{"formula": "Pd8InGe2", "sg": "C2/m, #12", "xc": "DFT (r2SCAN)", "interband imaginary permittivity ε″ at 0.5 eV": 86, "interband imaginary permittivity ε″ at 0.75 eV": 51, "interband imaginary permittivity ε″ at 1 eV": 36, "interband imaginary permittivity ε″ at 1.25 eV": 24, "interband imaginary permittivity ε″ at 1.5 eV": 21, "interband imaginary permittivity ε″ at 2 eV": 14}
{"formula": "LaIrCuGe2", "sg": "I-4m2, #119", "xc": "DFT (r2SCAN)", "interband imaginary permittivity ε″ at 0.5 eV": 56, "interband imaginary permittivity ε″ at 0.75 eV": 39, "interband imaginary permittivity ε″ at 1 eV": 32, "interband imaginary permittivity ε″ at 1.25 eV": 19, "interband imaginary permittivity ε″ at 1.5 eV": 11, "interband imaginary permittivity ε″ at 2 eV": 13}
{"formula": "Co6AlSi", "sg": "P4/mmm, #123", "xc": "DFT (r2SCAN)", "interband imaginary permittivity ε″ at 0.5 eV": 41, "interband imaginary permittivity ε″ at 0.75 eV": 22, "interband imaginary permittivity ε″ at 1 eV": 13, "interband imaginary permittivity ε″ at 1.25 eV": 16, "interband imaginary permittivity ε″ at 1.5 eV": 22, "interband imaginary permittivity ε″ at 2 eV": 28}
{"formula": "LaMg2Al", "sg": "Cmcm, #63", "xc": "DFT (r2SCAN)", "interband imaginary permittivity ε″ at 3 eV": 7.8, "interband imaginary permittivity ε″ at 5 eV": 5.3}
{"formula": "HfTaMo6", "sg": "Amm2, #38", "xc": "DFT (r2SCAN)", "interband imaginary permittivity ε″ at 0.5 eV": 76, "interband imaginary permittivity ε″ at 0.75 eV": 45, "interband imaginary permittivity ε″ at 1 eV": 40, "interband imaginary permittivity ε″ at 1.25 eV": 39, "interband imaginary permittivity ε″ at 1.5 eV": 32, "interband imaginary permittivity ε″ at 2 eV": 26}
{"formula": "Pd2ZrAl", "sg": "R-3m, #166", "xc": "DFT (r2SCAN)", "interband imaginary permittivity ε″ at 0.5 eV": 32, "interband imaginary permittivity ε″ at 0.75 eV": 41, "interband imaginary permittivity ε″ at 1 eV": 25, "interband imaginary permittivity ε″ at 1.25 eV": 18, "interband imaginary permittivity ε″ at 1.5 eV": 12, "interband imaginary permittivity ε″ at 2 eV": 10}
{"formula": "Hf2PdCu", "sg": "P4/mmm, #123", "xc": "DFT (r2SCAN)", "interband imaginary permittivity ε″ at 0.5 eV": 78, "interband imaginary permittivity ε″ at 0.75 eV": 75, "interband imaginary permittivity ε″ at 1 eV": 43, "interband imaginary permittivity ε″ at 1.25 eV": 25, "interband imaginary permittivity ε″ at 1.5 eV": 20, "interband imaginary permittivity ε″ at 2 eV": 11}
{"formula": "Rh4Ir3Zn", "sg": "C2/m, #12", "xc": "DFT (r2SCAN)", "interband imaginary permittivity ε″ at 0.5 eV": 155, "interband imaginary permittivity ε″ at 0.75 eV": 138, "interband imaginary permittivity ε″ at 1 eV": 116, "interband imaginary permittivity ε″ at 1.25 eV": 100, "interband imaginary permittivity ε″ at 1.5 eV": 74, "interband imaginary permittivity ε″ at 2 eV": 42}
{"formula": "La2Sc2Ga2O", "sg": "I4/mmm, #139", "xc": "DFT (r2SCAN)", "interband imaginary permittivity ε″ at 0.5 eV": 20, "interband imaginary permittivity ε″ at 0.75 eV": 38, "interband imaginary permittivity ε″ at 1 eV": 39, "interband imaginary permittivity ε″ at 1.25 eV": 31, "interband imaginary permittivity ε″ at 1.5 eV": 20, "interband imaginary permittivity ε″ at 2 eV": 15}
{"formula": "LiTaIr2", "sg": "Fm-3m, #225", "xc": "DFT (r2SCAN)", "interband imaginary permittivity ε″ at 0.5 eV": 60, "interband imaginary permittivity ε″ at 0.75 eV": 54, "interband imaginary permittivity ε″ at 1 eV": 55, "interband imaginary permittivity ε″ at 1.25 eV": 53, "interband imaginary permittivity ε″ at 1.5 eV": 47, "interband imaginary permittivity ε″ at 2 eV": 22}
{"formula": "La2Au4Zn3Sn", "sg": "P-4m2, #115", "xc": "DFT (r2SCAN)", "interband imaginary permittivity ε″ at 0.5 eV": 108, "interband imaginary permittivity ε″ at 0.75 eV": 62, "interband imaginary permittivity ε″ at 1 eV": 37, "interband imaginary permittivity ε″ at 1.25 eV": 26, "interband imaginary permittivity ε″ at 1.5 eV": 20, "interband imaginary permittivity ε″ at 2 eV": 16}
{"formula": "MgAg6Sn2", "sg": "P42/mnm", "xc": "DFT (r2SCAN)", "interband imaginary permittivity ε″ at 0.5 eV": 102, "interband imaginary permittivity ε″ at 0.75 eV": 66, "interband imaginary permittivity ε″ at 1 eV": 48, "interband imaginary permittivity ε″ at 1.25 eV": 32, "interband imaginary permittivity ε″ at 1.5 eV": 28, "interband imaginary permittivity ε″ at 2 eV": 18}
{"formula": "ordered Ta0.6Nb0.4", "sg": "I4/mmm, #139", "xc": "DFT (r2SCAN)", "interband imaginary permittivity ε″ at 3 eV": 18, "interband imaginary permittivity ε″ at 5 eV": 20}
{"formula": "La5SbSe4", "sg": "I4/mmm, #139", "xc": "r2SCAN+rVV10", "interband imaginary permittivity ε″ at 3 eV": 3.3, "interband imaginary permittivity ε″ at 5 eV": 6.9}
{"formula": "La2Rh6P", "sg": "Fm-3m, #225", "xc": "DFT (r2SCAN)", "interband imaginary permittivity ε″ at 0.5 eV": 48, "interband imaginary permittivity ε″ at 0.75 eV": 32, "interband imaginary permittivity ε″ at 1 eV": 17, "interband imaginary permittivity ε″ at 1.25 eV": 15, "interband imaginary permittivity ε″ at 1.5 eV": 27, "interband imaginary permittivity ε″ at 2 eV": 19}
{"formula": "Zr4SnS8", "sg": "R-3m, #166", "xc": "DFT (r2SCAN)", "interband imaginary permittivity ε″ at 3 eV": 7.9, "interband imaginary permittivity ε″ at 5 eV": 6.0}
{"formula": "Sc5NS4", "sg": "I4/m, #87", "xc": "DFT (r2SCAN)", "interband imaginary permittivity ε″ at 0.5 eV": 42, "interband imaginary permittivity ε″ at 0.75 eV": 24, "interband imaginary permittivity ε″ at 1 eV": 14, "interband imaginary permittivity ε″ at 1.25 eV": 9.8, "interband imaginary permittivity ε″ at 1.5 eV": 5.7, "interband imaginary permittivity ε″ at 2 eV": 3.3}
{"formula": "HfPd4Zn2Sn", "sg": "P4/mmm", "xc": "DFT (r2SCAN)", "interband imaginary permittivity ε″ at 3 eV": 14, "interband imaginary permittivity ε″ at 5 eV": 7.4}
{"formula": "MgIrCuSn", "sg": "F-43m, #216", "xc": "DFT (r2SCAN)", "interband imaginary permittivity ε″ at 0.5 eV": 41, "interband imaginary permittivity ε″ at 0.75 eV": 33, "interband imaginary permittivity ε″ at 1 eV": 11, "interband imaginary permittivity ε″ at 1.25 eV": 6.8, "interband imaginary permittivity ε″ at 1.5 eV": 4.4, "interband imaginary permittivity ε″ at 2 eV": 7.0}
{"formula": "LaIrSi", "sg": "P2_13, #198", "xc": "DFT (r2SCAN)", "interband imaginary permittivity ε″ at 3 eV": 12, "interband imaginary permittivity ε″ at 5 eV": 8.1}
{"formula": "DyNiAl4", "sg": "Cmcm, #63", "xc": "DFT (r2SCAN)", "interband imaginary permittivity ε″ at 0.5 eV": 55, "interband imaginary permittivity ε″ at 0.75 eV": 45, "interband imaginary permittivity ε″ at 1 eV": 33, "interband imaginary permittivity ε″ at 1.25 eV": 32, "interband imaginary permittivity ε″ at 1.5 eV": 31, "interband imaginary permittivity ε″ at 2 eV": 23}
{"formula": "La4PdGe2", "sg": "I-42d", "xc": "DFT (r2SCAN)", "interband imaginary permittivity ε″ at 3 eV": 12, "interband imaginary permittivity ε″ at 5 eV": 7.4}
{"formula": "MnTiN2", "sg": "I4_1/amd, #141", "xc": "DFT (r2SCAN)", "interband imaginary permittivity ε″ at 0.5 eV": 45, "interband imaginary permittivity ε″ at 0.75 eV": 21, "interband imaginary permittivity ε″ at 1 eV": 19, "interband imaginary permittivity ε″ at 1.25 eV": 14, "interband imaginary permittivity ε″ at 1.5 eV": 10, "interband imaginary permittivity ε″ at 2 eV": 6.5}
{"formula": "VMnRuPt", "sg": "Pmmm, #47", "xc": "DFT (r2SCAN)", "interband imaginary permittivity ε″ at 0.5 eV": 52, "interband imaginary permittivity ε″ at 0.75 eV": 39, "interband imaginary permittivity ε″ at 1 eV": 31, "interband imaginary permittivity ε″ at 1.25 eV": 36, "interband imaginary permittivity ε″ at 1.5 eV": 35, "interband imaginary permittivity ε″ at 2 eV": 35}
{"formula": "La2MgRh3Sn4", "sg": "P-4m2, #115", "xc": "DFT (r2SCAN)", "interband imaginary permittivity ε″ at 3 eV": 8.9, "interband imaginary permittivity ε″ at 5 eV": 7.8}
{"formula": "Ca4GaSn3", "sg": "Pmm2, #25", "xc": "DFT (r2SCAN)", "interband imaginary permittivity ε″ at 3 eV": 12, "interband imaginary permittivity ε″ at 5 eV": 6.1}
{"formula": "TiIrZn2", "sg": "P2_1/m, #11", "xc": "DFT (r2SCAN)", "interband imaginary permittivity ε″ at 0.5 eV": 41, "interband imaginary permittivity ε″ at 0.75 eV": 29, "interband imaginary permittivity ε″ at 1 eV": 28, "interband imaginary permittivity ε″ at 1.25 eV": 33, "interband imaginary permittivity ε″ at 1.5 eV": 27, "interband imaginary permittivity ε″ at 2 eV": 20}
{"formula": "Mg4Ni3Pd", "sg": "R-3m, #166", "xc": "DFT (r2SCAN)", "interband imaginary permittivity ε″ at 0.5 eV": 40, "interband imaginary permittivity ε″ at 0.75 eV": 29, "interband imaginary permittivity ε″ at 1 eV": 22, "interband imaginary permittivity ε″ at 1.25 eV": 19, "interband imaginary permittivity ε″ at 1.5 eV": 16, "interband imaginary permittivity ε″ at 2 eV": 12}
{"formula": "Ti2Cd", "sg": "I4/mmm, #139", "xc": "DFT (r2SCAN)", "interband imaginary permittivity ε″ at 3 eV": 15, "interband imaginary permittivity ε″ at 5 eV": 6.8}
{"formula": "VPt5P", "sg": "P4/mmm, #123", "xc": "DFT (r2SCAN)", "interband imaginary permittivity ε″ at 0.5 eV": 31, "interband imaginary permittivity ε″ at 0.75 eV": 23, "interband imaginary permittivity ε″ at 1 eV": 25, "interband imaginary permittivity ε″ at 1.25 eV": 30, "interband imaginary permittivity ε″ at 1.5 eV": 34, "interband imaginary permittivity ε″ at 2 eV": 31}
{"formula": "NaPd2Ge2", "sg": "I4/mmm", "xc": "DFT (r2SCAN)", "interband imaginary permittivity ε″ at 0.5 eV": 59, "interband imaginary permittivity ε″ at 0.75 eV": 35, "interband imaginary permittivity ε″ at 1 eV": 21, "interband imaginary permittivity ε″ at 1.25 eV": 22, "interband imaginary permittivity ε″ at 1.5 eV": 15, "interband imaginary permittivity ε″ at 2 eV": 10}
{"formula": "Pt2SbS4", "sg": "I4_1/a, #88", "xc": "DFT (r2SCAN)", "interband imaginary permittivity ε″ at 0.5 eV": 10, "interband imaginary permittivity ε″ at 0.75 eV": 6.7, "interband imaginary permittivity ε″ at 1 eV": 7.4, "interband imaginary permittivity ε″ at 1.25 eV": 7.5, "interband imaginary permittivity ε″ at 1.5 eV": 8.7, "interband imaginary permittivity ε″ at 2 eV": 7.0}